Calculated properties

At the r2SCAN meta-GGA level, SnAl5Ca3Ba2 in P-6m2, no. 187 shows a unscreened plasma energy of free electrons of 2.15 eV, a least unscreened plasma energy over polarisations of 1.51 eV, a lowest plasmon of 10.99 eV, a sunlight absorbed by an opaque piece of 44 %, a daylight through a 10 nm film of 24 % and a width of hyperbolic range of 0.00 eV.
At the r2SCAN meta-GGA level, PdCo2Ta in P4/mmm, no. 123 shows a unscreened plasma energy of free electrons of 3.32 eV, a least unscreened plasma energy over polarisations of 3.12 eV, a lowest plasmon of 15.68 eV, a sunlight absorbed by an opaque piece of 39 %, a daylight through a 10 nm film of 8 % and a width of hyperbolic range of 0.00 eV.
At the r²SCAN+rVV10 level, SnY3Se2 in Immm, no. 71 shows a unscreened plasma energy of free electrons of 3.86 eV, a least unscreened plasma energy over polarisations of 3.69 eV, a lowest plasmon of 15.82 eV, a sunlight absorbed by an opaque piece of 60 %, a daylight through a 10 nm film of 42 % and a width of hyperbolic range of 0.00 eV.
At the r2SCAN meta-GGA level, AlLaGe in P63/mmc, no. 194 shows a unscreened plasma energy of free electrons of 2.75 eV, a least unscreened plasma energy over polarisations of 2.36 eV, a lowest plasmon of 13.66 eV, a plasmonic quality −ε1/ε2 at 633 nm of 0.14, a sunlight absorbed by an opaque piece of 45 % and a daylight through a 10 nm film of 34 %.
According to r2SCAN meta-GGA, Rh9Ta2Ti in P4/mmm, no. 123 has a unscreened plasma energy of free electrons of 5.56 eV, a least unscreened plasma energy over polarisations of 5.34 eV, a lowest plasmon of 9.83 eV, a sunlight absorbed by an opaque piece of 37 %, a daylight through a 10 nm film of 10 % and a width of hyperbolic range of 0.00 eV.
At the r2SCAN meta-GGA level, Pd2YLiP2 in P-3m1, no. 164 shows a unscreened plasma energy of free electrons of 5.40 eV, a least unscreened plasma energy over polarisations of 5.01 eV, a lowest plasmon of 17.31 eV, a plasmonic quality −ε1/ε2 at 633 nm of 0.31, a sunlight absorbed by an opaque piece of 45 % and a daylight through a 10 nm film of 60 %.
At the r2SCAN meta-GGA level, SnNiHo in Pnma, no. 62 shows a unscreened plasma energy of free electrons of 3.58 eV, a least unscreened plasma energy over polarisations of 3.20 eV, a lowest plasmon of 14.82 eV, a sunlight absorbed by an opaque piece of 50 %, a daylight through a 10 nm film of 33 % and a width of hyperbolic range of 0.00 eV.
According to r2SCAN meta-GGA, Ag5IrMg6 in Immm, no. 71 has a unscreened plasma energy of free electrons of 5.92 eV, a least unscreened plasma energy over polarisations of 5.41 eV, a lowest plasmon of 8.99 eV, a plasmonic quality −ε1/ε2 at 633 nm of 0.99, a sunlight absorbed by an opaque piece of 22 % and a daylight through a 10 nm film of 27 %.
According to r2SCAN meta-GGA, In6Zn2RhZr2 in P4/mmm, no. 123 has a unscreened plasma energy of free electrons of 4.47 eV, a least unscreened plasma energy over polarisations of 3.75 eV, a lowest plasmon of 13.02 eV, a sunlight absorbed by an opaque piece of 44 %, a daylight through a 10 nm film of 19 % and a width of hyperbolic range of 0.00 eV.
According to r²SCAN+rVV10, BiPtCa4O in I4mm, no. 107 has a unscreened plasma energy of free electrons of 2.34 eV, a least unscreened plasma energy over polarisations of 0.97 eV, a lowest plasmon of 9.02 eV, a sunlight absorbed by an opaque piece of 68 %, a daylight through a 10 nm film of 42 % and a width of hyperbolic range of 0.33 eV.
At the r2SCAN meta-GGA level, AgPd12Zr3 in P4/mmm, no. 123 shows a unscreened plasma energy of free electrons of 3.67 eV, a least unscreened plasma energy over polarisations of 2.69 eV, a lowest plasmon of 8.94 eV, a sunlight absorbed by an opaque piece of 44 %, a daylight through a 10 nm film of 9 % and a width of hyperbolic range of 0.00 eV.
According to r2SCAN meta-GGA, In2RhNi in P4/mmm, no. 123 has a unscreened plasma energy of free electrons of 5.79 eV, a least unscreened plasma energy over polarisations of 4.50 eV, a lowest plasmon of 12.10 eV, a plasmonic quality −ε1/ε2 at 633 nm of 0.12, a sunlight absorbed by an opaque piece of 43 % and a daylight through a 10 nm film of 39 %.
At the r2SCAN meta-GGA level, PtRu5 in P-62m, no. 189 shows a unscreened plasma energy of free electrons of 5.18 eV, a least unscreened plasma energy over polarisations of 4.36 eV, a lowest plasmon of 10.01 eV, a plasmonic quality −ε1/ε2 at 633 nm of 0.25, a sunlight absorbed by an opaque piece of 26 % and a daylight through a 10 nm film of 7 %.
At the r2SCAN meta-GGA level, L21 AlMnPd2 shows a unscreened plasma energy of free electrons of 7.38 eV, a lowest plasmon of 15.39 eV, a plasmonic quality −ε1/ε2 at 633 nm of 0.77, a sunlight absorbed by an opaque piece of 32 %, a daylight through a 10 nm film of 46 % and a mean interband ε2 from 800 to 2500 nm of 7.1.
At the r2SCAN meta-GGA level, CoZrSc4 in P4/mmm, no. 123 shows a unscreened plasma energy of free electrons of 3.13 eV, a least unscreened plasma energy over polarisations of 2.40 eV, a lowest plasmon of 7.35 eV, a plasmonic quality −ε1/ε2 at 633 nm of 0.08, a sunlight absorbed by an opaque piece of 44 % and a daylight through a 10 nm film of 31 %.
According to r2SCAN meta-GGA, Ru2Y5Sb in I4/mcm, no. 140 has a unscreened plasma energy of free electrons of 2.48 eV, a least unscreened plasma energy over polarisations of 2.29 eV, a lowest plasmon of 12.34 eV, a sunlight absorbed by an opaque piece of 44 %, a daylight through a 10 nm film of 26 % and a width of hyperbolic range of 0.00 eV.